Simulation summary

| compound | symmetry | method | result |
|---|---|---|---|
| Na3 O6 Pd1 Sr2 | C2/m | r2SCAN | resistivity times mean free path along worst axis 97.6 ×10⁻¹⁶ Ω m²; spin polarisation of current -100 % |
| Cl1 La1 Pb1 S2 | P21/m | SevenNet-0+D3(BJ) (machine-learned potential) | shear modulus (Hill average) 8.85 GPa; Young's modulus (Hill average) 22.80 GPa; highest zone-centre vibration of the computed cell 270.4 cm⁻¹; Poisson's ratio (Hill average) 0.287; longitudinal speed of sound in a polycrystal 2.568 km/s; transverse speed of sound in a polycrystal 1.403 km/s |